Pt2Cu3Al3 (space group P-62m)
functional: EAM (force field)
volume: 14.3 Å³ per atom

Sr2AuReO6 (space group P2_1/c, #14)
functional: r2SCAN
shear modulus: 28 GPa
Young's modulus: 70 GPa